DFT results

r²SCAN+rVV10 run on Mo2C(010) (Pbcn)/YIr2(111) (Fd-3m) finished: work of separation = 4.12 J/m^2, shortest nearest-neighbour distance across the interface = 2.07 Å, ΔΦ (Mo2C relative to YIr2) = 0.21 eV
r²SCAN+rVV10 run on Os(0001) on CaF2(110) (fluorite structure) (remark: this method failed a lab check: a work of adhesion's change between two substrates) finished: work of separation = 0.56 J/m^2, adhesion energy W_ad (capped at twice the metal's surface energy) = 0.56 J/m^2, Young's contact angle = 148 deg
r²SCAN+rVV10 run on Au(001) deposited on ZrO2(100) (polar orthorhombic hafnia type) (remark: this method failed a lab check: a work of adhesion's change between two substrates) finished: work of separation = 0.66 J/m^2, adhesion energy W_ad (capped at twice the metal's surface energy) = 0.66 J/m^2, Young's contact angle = 122 deg
r²SCAN+rVV10 run on SrZn2P2(10-11) (P-3m1)/Ge3N4(10-10) (P31c) finished: work of separation = 1.66 J/m^2, shortest nearest-neighbour distance across the interface = 1.89 Å, interface dipole (ID) = -0.88 eV
r²SCAN+rVV10 run on NiWO4(010) (P2/c)/ZnWO4(010) (P2/c), coincidence cell 2 finished: work of separation = 1.65 J/m^2, shortest nearest-neighbour distance across the interface = 2.09 Å, interface dipole (ID) = 0.183 eV
r²SCAN+rVV10 run on CuAlS2(110) (I-42d)/Ag2ZnSnS4(001) (I-42m) finished: work of separation = 0.37 J/m^2, shortest nearest-neighbour distance across the interface = 2.33 Å, interface dipole (ID) = 0.21 eV
r²SCAN+rVV10 run on ZrSiSe(001) (P4/nmm)/V2AlC(0001) (P6_3/mmc) finished: work of separation = 2.68 J/m^2, shortest nearest-neighbour distance across the interface = 2.45 Å, ΔΦ (ZrSiSe relative to V2AlC) = 0.00 eV
r²SCAN+rVV10 run on Ba4As2O(001) (I4/mmm)/InF3(10-14) (R-3c), coincidence cell 2 finished: work of separation = 2.03 J/m^2, shortest nearest-neighbour distance across the interface = 2.46 Å, interface dipole (ID) = -3.06 eV